GGA-PBEsol gives LaO8Y3 [Cm] a longitudinal wave velocity of the polycrystalline aggregate of 5.938 km s⁻¹, a shear sound speed (polycrystalline) of 3.267 km s⁻¹ and a Debye temperature from elastic wave velocities of 459.5 K.
PET-OMAD-S (machine-learned potential) gives LaRhTe [F-43m] a longitudinal wave velocity of the polycrystalline aggregate of 4.297 km s⁻¹, a shear sound speed (polycrystalline) of 2.191 km s⁻¹ and a Debye temperature from elastic wave velocities of 250.8 K.
GGA-PBEsol predicts that HfVC [Fmmm] has a longitudinal wave velocity of the polycrystalline aggregate of 5.758 km s⁻¹, a shear sound speed (polycrystalline) of 3.236 km s⁻¹ and a Debye temperature from elastic wave velocities of 468.9 K.
PET-MAD-S 1.6 (machine-learned potential) predicts that AlO4V [F-43m] has a longitudinal wave velocity of the polycrystalline aggregate of 8.235 km s⁻¹, a shear sound speed (polycrystalline) of 3.500 km s⁻¹ and a Debye temperature from elastic wave velocities of 427.4 K.
SG4 predicts that AlIrRuZr [F-43m] has a longitudinal wave velocity of the polycrystalline aggregate of 5.858 km s⁻¹, a shear sound speed (polycrystalline) of 3.262 km s⁻¹ and a Debye temperature from elastic wave velocities of 436.0 K.
GGA-PBEsol predicts that CrFeHf2Mn2 [C2/m] has a longitudinal wave velocity of the polycrystalline aggregate of 5.047 km s⁻¹, a shear sound speed (polycrystalline) of 2.554 km s⁻¹ and a Debye temperature from elastic wave velocities of 355.7 K.
r²SCAN predicts that Fe3Pd4 [C2/m] has a longitudinal wave velocity of the polycrystalline aggregate of 4.912 km s⁻¹, a shear sound speed (polycrystalline) of 2.254 km s⁻¹ and a Debye temperature from elastic wave velocities of 314.2 K.